1. EuAt2 (P-3m1, no. 164): r2SCAN+rVV10 magnitude of the Eu spin magnetic moment with spin-orbit coupling 6.93 μB
2. RbTlCoO3 (P-1): r2SCAN+U magnitude of the Co spin magnetic moment with spin-orbit coupling 2.43 μB
3. LaCeHgO2 (I4mm, no. 107): r2SCAN magnitude of the Ce spin magnetic moment with spin-orbit coupling 0.85 μB, net spin moment with SOC 1.20 μB per formula unit
4. Fr2NaMoF6 (Fm-3m, no. 225): r2SCAN+U magnitude of the Mo spin magnetic moment with spin-orbit coupling 1.77 μB, net spin moment with SOC 3.00 μB per formula unit
5. La2CoIr3Ge4 (P-4m2, no. 115): r2SCAN magnitude of the Co spin magnetic moment with spin-orbit coupling 1.30 μB
6. AgRhPuO6 (C2/c, no. 15): r2SCAN magnitude of the Pu spin magnetic moment with spin-orbit coupling 1.15 μB, net spin moment with SOC 1.14 μB per formula unit
7. HfFe (Pm-3m, no. 221): r2SCAN magnitude of the Fe spin magnetic moment with spin-orbit coupling 0.90 μB
8. W7Mn (R-3m, no. 166): r2SCAN magnitude of the Mn spin magnetic moment with spin-orbit coupling 3.05 μB
9. K2UI5 (Pnma, no. 62): r2SCAN+U magnitude of the U spin magnetic moment with spin-orbit coupling 2.77 μB, net spin moment with SOC 2.90 μB per formula unit
10. Cs2UBr5Cl (I4mm, no. 107): r2SCAN+U magnitude of the U spin magnetic moment with spin-orbit coupling 1.78 μB, net spin moment with SOC 1.90 μB per formula unit
11. Ta3Mn8In (P3m1, no. 156): r2SCAN magnitude of the Ta spin magnetic moment with spin-orbit coupling 0.14 μB
12. Np2H2SeS (P-3m1, no. 164): r2SCAN magnitude of the Np spin magnetic moment with spin-orbit coupling 3.14 μB
13. GdInPo2 (R-3m, no. 166): r2SCAN+rVV10 magnitude of the Gd spin magnetic moment with spin-orbit coupling 7.04 μB
14. CeHICl (P-3m1, no. 164): r2SCAN+rVV10 magnitude of the Ce spin magnetic moment with spin-orbit coupling 0.92 μB, net spin moment with SOC 0.99 μB per formula unit
15. VCrIr2 (P4/mmm, no. 123): r2SCAN magnitude of the Cr spin magnetic moment with spin-orbit coupling 2.54 μB
16. Cu3Mn3Te2O16 (Cm, no. 8): r2SCAN+U magnitude of the Mn spin magnetic moment with spin-orbit coupling 2.63 μB, net spin moment with SOC 8.00 μB per formula unit